Computed values

DFT-PBE run on SrCaCo4As4 (space group C2/m) (remark: another spin order may be lower) finished: net moment m per formula unit = 2.40 Bohr magnetons